Q: What does r²SCAN give for Ca3Si4 (P63/m)?
A: The mean electron effective mass is 2.30 electron masses.

Task: estimate the MS-PBEl result for monoclinic Al₂SeS (P2₁/m) (remark: doubtful).
Answer: mean electron effective mass 0.46 electron masses

Q: What does r2SCAN+U give for orthorhombic CaCr₂O₄ (calcium chromite) (Cmcm)?
A: The mean electron effective mass is 4.00 electron masses.

Task: estimate the LDA result for monoclinic C₅H₁₃Cl₃N₂Cd (P2₁).
Answer: mean electron effective mass 1.22 electron masses

Task: estimate the r2SCAN+rVV10 result for triclinic KCu₂TeCl₈ (P-1).
Answer: mean electron effective mass 6.70 electron masses

Q: What does mBJ give for monoclinic ScInAl₂N₄ (P2/m) (remark: doubtful)?
A: The mean electron effective mass is 0.73 electron masses.

Q: What does r²SCAN give for tetragonal Rb₄Mg₃F₁₀ (I4/mmm)?
A: The mean electron effective mass is 0.70 electron masses.

Q: What does r2SCAN+rVV10 give for orthorhombic AgAu₂PS₄ (I222)?
A: The mean electron effective mass is 0.57 electron masses.

Task: estimate the HSE06 result for tetragonal Cu₂TlAlS₄ (I-4).
Answer: mean electron effective mass 0.20 electron masses

Task: estimate the r²SCAN result for trigonal CePu₂O₆ (P-3m1).
Answer: mean electron effective mass 5.70 electron masses

Q: What does r²SCAN give for trigonal Sr₂H₂S (P-3m1)?
A: The mean electron effective mass is 0.64 electron masses.

Q: What does HSE06 give for monoclinic Ag₂CdSnSe₂S₂ (Pm) (remark: doubtful: the gap is so narrow that the bands may be inverted)?
A: The mean electron effective mass is 0.11 electron masses.